Simulation summary

Fe$_{5}$RuV$_{6}$ [Immm] was studied in DFT (r2SCAN), where its formation energy relative to the convex hull equals 107 meV/atom, its E$_{coh}$ per atom equals 4.90 eV/atom, its N(E$_{F}$) equals 0.94 per eV per atom, its bare Sommerfeld coefficient equals 26.6 mJ/(mol K²) and its volumetric mass density equals 7.50 g/cm3.